Crystal & Space group & Theory & Result \\
\hline
tetragonal Ta3Ir3RuAl & I4/mmm & TM & unit cell volume 484.0 Å³; number of atoms in the cell 32 \\
monoclinic CdCr2Al2O7 & C2/c & PBE+U & unit cell volume (Z = 4) 637.4 Å³ \\
Ba2AlGaSn2H2 & P3m1 & r2SCAN & unit cell volume 389.8 Å³; number of formula units Z 2 \\
tetragonal RbKNa2S2 & P4mm & MS0 & unit cell volume 160.1 Å³; number of atoms in the cell 6 \\
Mn3InC & Pm-3m & r2SCAN & unit cell volume (Z = 1) 68.15 Å³ \\
gamma′-TaCo3 & - & PET-OMat-S (machine-learned potential) & unit cell volume (Z = 1) 48.05 Å³ \\
PtGe2 & Pnnm & HSE06 & unit cell volume (Z = 2) 105.1 Å³ \\
lonsdaleite-type tin & - & rSCAN & unit cell volume (4 atoms) 141.3 Å³ \\
stannite Cu2CdSnSe4 & I-42m & B3LYP & unit cell volume (Z = 2) 419.2 Å³ \\
monoclinic InGa3Al3N7 & Cm & PBEsol & unit cell volume (Z = 2) 321.4 Å³; volume per atom 11.48 Å³ \\
C26H12Br4GaS14 & P21/m & r²SCAN+D3(BJ) & unit cell volume (Z = 2) 1805 Å³ \\
cubic Ca6ZrO8 & Fm-3m & PBEsol & unit cell volume 853.7 Å³; number of formula units Z 4 \\
orthorhombic KSnF5 & Cmcm & PBE & unit cell volume 533.7 Å³; number of formula units Z 4 \\
Ga6P2AsSb3 & Pmm2 & PET-OMAD-S (machine-learned potential) & unit cell volume (12 atoms) 293.9 Å³ \\
orthorhombic ScZrGa2 & Pmmm & MACE-MPA-0 (machine-learned potential) & unit cell volume (4 atoms) 75.29 Å³ \\
cubic TiMnRhGe & F-43m & MS2 & unit cell volume (Z = 4) 209.0 Å³; volume per atom 13.06 Å³ \\
Ag8Ga & I4/mmm & GFN1-xTB (tight binding) & unit cell volume 336.2 Å³; number of atoms in the cell 18 \\
Cs2MgH4 & Pnma & r²SCAN+rVV10 & unit cell volume 630.0 Å³; number of atoms in the cell 28 \\
Pd4GeSi & P4/mmm & r²SCAN+SOC & unit cell volume (6 atoms) 95.35 Å³; volume per atom 15.89 Å³ \\
Y2BiO2 & I4/mmm & HSE06 & unit cell volume (10 atoms) 201.1 Å³ \\
wurtz-stannite Li2CdGeO4 & - & r2SCAN & unit cell volume 186.4 Å³; number of formula units Z 2 \\
Hf2MoSi6 & I4/mmm & LDA & unit cell volume (18 atoms) 262.5 Å³ \\
orthorhombic ScGaAlP3 & C222 & r2SCAN & unit cell volume 534.6 Å³; number of formula units Z 4 \\
cubic perovskite SrPdH3 & - & r2SCAN & unit cell volume 55.85 Å³; number of atoms in the cell 5 \\